RuRh4Ga5 [C2/m] / r2SCAN / energy required to release solid Ga: 1.03 eV atom⁻¹
Ti3InH [R-3m] / r2SCAN (remark: the magnetic order is undecided) / magnetization M: 0.09 Bohr magnetons per atom
LaThN2Br [C2/m] / HSE06 / calculated direct gap Eg^dir: 2.51 eV
Cr8O11 [P2] / r2SCAN+U / D_calc: 5.10 g/cm^3 / energy relative to competing phases: 90 meV/atom
antiperovskite Ca3SnO [Pm-3m] / PBE / E_f: -1.62 eV atom⁻¹
HgNi3SbO8 [R-3m] / r2SCAN+U (remark: the magnetic order is undecided) / maximum magnetic moment on an individual atom: 1.06 μB / μ0M: 0.06 T / magnitude of the spin polarisation P at the Fermi energy: 100 % / energy advantage of parallel spin alignment over the best alternative arrangement: -2 meV per magnetic atom
Cs2K4BiP [P4/mmm] / r2SCAN+rVV10 / D_calc: 3.75 g/cm^3 / energy relative to competing phases: 16 meV/atom / cohesive energy per atom: 1.86 eV atom⁻¹
ZrCu2Zn [Fm-3m] / r2SCAN / D_calc: 8.06 g/cm^3 / energy relative to competing phases: -16 meV/atom / cohesive energy per atom: 3.99 eV atom⁻¹ / electronic density of states at the Fermi level N(EF): 0.31 per eV per atom
Ho3GaS6 [Cmc21] / r2SCAN / D_calc: 5.60 g/cm^3 / energy relative to competing phases: -5 meV/atom
Pb2CdWO6 [C2] / r2SCAN / D_calc: 9.49 g/cm^3 / energy relative to competing phases: 20 meV/atom / cohesive energy per atom: 4.91 eV atom⁻¹
LiPb2Br5 [C2/c] / r2SCAN+rVV10 / lowest optical phonon frequency at Γ: 31 cm-1 / highest phonon frequency at Γ with the non-analytical term correction: 272 cm-1 / average polar-mode frequency ⟨ω⟩: 44 cm-1
CsRbThBr6 [I-4] / r2SCAN+rVV10 / D_calc: 4.56 g/cm^3 / energy relative to competing phases: 6 meV/atom / cohesive energy per atom: 3.93 eV atom⁻¹
TlCo2ScSe4 [P-3m1] / r2SCAN / D_calc: 5.93 g/cm^3 / energy relative to competing phases: 39 meV/atom / cohesive energy per atom: 4.05 eV atom⁻¹
HfSSe [P3m1], free-standing 2D crystal, 5 ML / PBE+D3(BJ) / energy of cleavage: 0.44 J m⁻²
TiAl2Si [I4/mmm] / r2SCAN / D_calc: 3.64 g/cm^3 / cohesive energy per atom: 4.46 eV atom⁻¹ / electronic density of states at the Fermi level N(EF): 0.398 per eV per atom
Na2TlInBr4 [Amm2] / r2SCAN+rVV10 / Fröhlich αe: 3.05 / electron Fröhlich polaron binding energy E_pol: 53.8 meV / large-polaron binding energy Ep (holes): 58.9 meV / average energy of the polar LO modes: 17 meV / static dielectric constant used in the polaron calculation: 17.3
Cs2SbBr6 [Fm-3m] / HSEsol / V/N: 35.0 Å³ per atom
Al3P2As [P3m1], neutral As vacancy, 24-atom cell / PBE0 / calculated ε(lowest unoccupied) − ε(highest occupied): 0.000 eV
beta′-TiNi2Al / revTPSS / N(E) within ~0.2 eV of EF: 0.844 states/eV per atom / average electron speed at the Fermi level: 2.937 10⁵ m/s
HfPtSn [F-43m] / r2SCAN / D_calc: 12.80 g/cm^3 / cohesive energy per atom: 6.19 eV atom⁻¹
D022 TiAl3 / r2SCAN / N(E) within ~0.2 eV of EF: 0.403 states/eV per atom / average electron speed at the Fermi level: 5.009 10⁵ m/s / bulk resistivity × MFP, directional mean: 14.39 10⁻¹⁶ Ω m² / ρλ perpendicular to the c-axis: 14.04 10⁻¹⁶ Ω m²
MgOsSi [P4/nmm] / PBE / V/N: 17.1 Å³ per atom
KOs2O5(OH) [Cc] / r2SCAN+rVV10 / maximum magnetic moment on an individual atom: 0.93 μB / μ0M: 0.00 T
TaMoN2 [Pmm2] / PBE+rVV10L / calculated band gap: 0.00 eV
YRh3C [Pm-3m] / PBEsol (remark: without LO-TO splitting) / maximum zone-center phonon frequency (no LO-TO splitting): 384 cm-1
PtS2O7 [Pnc2] / r2SCAN+rVV10 / D_calc: 3.69 g/cm^3 / energy relative to competing phases: 38 meV/atom / cohesive energy per atom: 4.24 eV atom⁻¹
YPd3Pt2 [P6/mmm] / PBE / D_calc: 12.12 g/cm^3 / energy relative to competing phases: 64 meV/atom / cohesive energy per atom: 4.97 eV atom⁻¹ / electronic density of states at the Fermi level N(EF): 0.86 per eV per atom
rock-salt NbC [Fm-3m], +2.4% axial strain along [110] at fixed cross-section / PBE / N(E) within ~0.2 eV of EF: 0.376 states/eV per atom / average electron speed at the Fermi level: 7.845 10⁵ m/s / polarization-averaged intraband plasma energy: 7.407 eV / bulk resistivity × MFP, directional mean: 7.191 10⁻¹⁶ Ω m²
Sc2NiPd [Fm-3m] / PBEsol / vL (polycrystal): 5.305 km/s / polycrystalline shear wave velocity: 2.634 km/s / Debye temperature ΘD from the average sound velocity: 346.1 K
Bi2Te3, free-standing 2D crystal, two monolayers stacked with a 180° twist, tellurium above deeper-lying tellurium / PBE+D3(BJ) (remark: doubtful) / ionization potential: 4.93 eV
NaScS2 [R-3m] / HSE06 / E_f: -1.95 eV atom⁻¹
Rb7Au3W2O8 [P-42m] / r2SCAN+rVV10 / V/N: 28.2 Å³ per atom